* InNbTeO₅(TeO₃) in Pca2₁, #29: r2SCAN NLO coefficient d_powder 3.99 pm/V, maximum SHG coefficient d for parallel pump and harmonic polarizations 5.07 pm/V, Miller's ratio 0.070 pm/V
* Hf₄GaC₂As in P-6m2, #187: r2SCAN elastic stiffness C11 293 GPa, elastic stiffness C12 82.3 GPa, elastic stiffness C13 105 GPa, elastic stiffness C33 278 GPa, elastic stiffness C44 121 GPa
* La6Ru2Pd in C2/m, 99Ru Mössbauer spectrum: r2SCAN Ru Mössbauer isomer shift with respect to ruthenium metal 0.34 mm/s, electric quadrupole interaction parameter eQV_zz for ruthenium -0.47 mm/s, principal component of the electric field gradient at the ruthenium site -6.05 ×10²¹ V/m², Ru quadrupolar asymmetry parameter ηQ 0.70
* niobium monoxide (NbO) in Pm-3m, #221, (110) plane strained biaxially by +3%: r2SCAN wavenumber of the lowest-lying optical phonon at the Brillouin zone centre (negative if imaginary) 84.20 1/cm